DFT results

Bi<sub>2</sub>AuPuO<sub>8</sub> (P-1, #2) by r²SCAN -> density of states effective mass for electrons 1.3 m_e, 300 K effective density of conduction-band states N<sub>C</sub> 3.9e+19 per cm³, separation between the lowest conduction band and the next one of the same spin 0.22 eV, energy separation to the opposite-spin conduction band minimum 0.15 eV, hole mass 1.7 m_e, m<sub>h</sub>* (DOS) 2.0 m_e
TiMo<sub>2</sub>Cr<sub>2</sub> (Cmcm, #63) by r²SCAN -> Ti 3d orbital occupancy per atom 2.8, band center ε_3d − E<sub>F</sub> of occupied Ti states -1.69 eV, Mo 4d orbital occupancy per atom 5.2, band center ε_4d − E<sub>F</sub> of occupied Mo states -2.59 eV, Cr 3d orbital occupancy per atom 5.2, band center ε_3d − E<sub>F</sub> of occupied Cr states -1.79 eV
diamond-cubic carbon, migration of the Al interstitial, charge state +3 by r²SCAN -> ΔE<sub>m</sub> for three-dimensional migration 1.84 eV
Rb<sub>2</sub>AuVSe<sub>4</sub> (Fddd, #70) by r2SCAN+rVV10 -> energy above the convex hull 5 meV per atom, cohesive energy E<sub>c</sub> 3.62 eV per atom, density ρ 5.14 g/cm^3, heat of formation with spin-orbit effects included -0.970 eV per atom
Fe<sub>7</sub>Ni<sub>2</sub> (P-3m1, #164) by r²SCAN -> calculated energy band gap 0.0 eV
NbAsO<sub>4</sub> (P-1, #2) by r2SCAN with spin–orbit coupling -> VB spin splitting 0.00 meV, spin-splitting parameter α of the valence band 0.00 eV Å, conduction band spin-splitting energy 0.00 meV, conduction-band spin-splitting coefficient α 0.00 eV Å
Mg<sub>5</sub>Ag<sub>2</sub> (C2/c, #15) by r²SCAN -> ε′(633 nm) -28, imaginary relative permittivity (2nk) at 633 nm 19
BaNi4As3 (P4/mmm) by r²SCAN -> formation energy per atom -0.5 eV per atom